First-principles data

Crystal & Symmetry & Case & Functional & Remark & Result & observed \\
\hline
GeLi$_2$S$_4$Zn & Pc & - & r2SCAN & - & crystallographic density D$_x$ 2.90 g/cm3; ΔE vs. competing phases -24 meV/atom; atomization energy per atom 3.58 eV/atom & GeLi2S4Zn (α, orthorhombic): density = 2.922 g/cm³ (X-ray density) \\
LiP$_5$Si$_2$ & C2/m & - & r2SCAN+rVV10 & - & calculated minimum vertical gap between the valence and conduction bands 1.44 eV & - \\
SrH2 & Fm-3m & (111) surface, 13.5 Å film & WC & doubtful: it includes the strain energy of another functional's geometry & surface energy γ 0.35 J/m2 & - \\
F$_2$O$_{11}$Te$_4$ & C2/c & - & r2SCAN & - & calculated minimum vertical gap between the valence and conduction bands 2.16 eV & - \\
zinc aluminum zirconium nitride (ZnAl$_2$ZrN$_4$) & Pm & - & PET-OMat-S (machine-learned potential) & - & lowest zone-center optical phonon frequency (negative if imaginary) 128.0 cm^-1 & - \\
nickel antimonide (Ni$_3$Sb) & I4/mmm & non-spin-polarized & r2SCAN & - & formation enthalpy -0.09 eV/atom & Ni3Sb (δ, Pmmn): formation enthalpy = -75.3 kJ/mol \\
ruthenium tungsten molybdenum carbide (RuW$_2$MoC$_4$) & Pmm2 & - & SevenNet-0 (machine-learned potential) & - & formation enthalpy 0.14 eV/atom & - \\
MgZn2-type Ru$_2$Y & - & - & r2SCAN & - & abs(P(E$_F$)) 11 % & - \\
Br$_4$CrLa$_2$O$_2$ & P-1 & - & r2SCAN+U & - & maximum on-site magnetic moment 3.03 μ_B; volume magnetization μ$_{0M}$ 0.00 T; magnetic energy difference ΔE = E$_{other}$ − E$_{FM}$ (lowest-energy other order) -3 meV per magnetic atom & - \\
lanthanum cobalt germanide (LaCoGe$_3$) & I4mm & - & r2SCAN & - & crystallographic density D$_x$ 7.43 g/cm3; ΔE vs. competing phases -52 meV/atom; atomization energy per atom 4.63 eV/atom; total DOS at the Fermi energy 0.35 per eV per atom & - \\
1T-CS$_2$Ta$_2$ & - & - & linear response in PBEsol & - & electron-phonon mass enhancement parameter λ 0.49 & - \\
ZrCrSi & Pnma & - & r2SCAN & - & K$_0$ 126 GPa & - \\